ordered LaIn₀.₈Ga₀.₂ [P4/mmm]
functional: r2SCAN
energy above hull: 32 meV/atom
cohesive energy: 3.84 eV/atom
states at Fermi level: 0.44 per eV per atom
unenhanced Sommerfeld coefficient: 2.08 mJ/(mol K²)
density: 6.75 g/cm³

Sc₂FeB₆ [Pbam]
functional: r2SCAN
energy above hull: 0.0 meV/atom
cohesive energy: 6.30 eV/atom
states at Fermi level: 0.17 per eV per atom
unenhanced Sommerfeld coefficient: 3.60 mJ/(mol K²)
density: 4.32 g/cm³